Simulation summary

r2SCAN+SOC predicts that Ti4Ta4CrMo (space group No. 2) (biaxially strained by -3.6% in the (001) plane) has a D(E) averaged from about 0.2 eV below to about 0.2 eV above EF of 1.194 states/eV per atom, a ΔE vs. the undeformed cell of 37.91 meV atom⁻¹ and a direction-averaged in-plane stress σip (positive for tension) of -10.25 GPa.